PdMg3P2 in P-4m2; HSE; computed E_g: 0.98 eV
AuBiTe2 in R-3m, on the lattice of InBiTe2; HSE12; lowest q = 0 optical phonon frequency ν_opt (minus sign if imaginary): -68.47 1/cm
3R beta-CuCNS, Mn_{Cu}, 1 out of 8; GGA-PBEsol; ΔE_sub: 1.03 eV
MoTi5C3N3 in P3m1; HSE; cell volume per atom: 9.7 A^3/atom
ordered CaTe0.8Se0.2 in I-4m2; HSEsol; formation enthalpy: -1.65 eV per atom
Cd2K2TeO6 in C2/m; r²SCAN; stiffness matrix element C46: 2.0 GPa
RhMn in Cmmm; r²SCAN; unscreened plasma energy of the conduction electrons: 4.01 eV; lowest of the three principal unscreened plasma energies: 2.99 eV; first (lowest) plasmon energy: 22.17 eV; −Re(ε)/Im(ε) at a wavelength of 633 nm: 0.05; fraction of incident sunlight absorbed by an opaque specimen: 36 %; luminous transmittance of a 10 nm thick film: 13 %
IrMoV2 in P4/mmm; GGA-PBEsol; lowest q = 0 optical phonon frequency ν_opt (minus sign if imaginary): 102.3 1/cm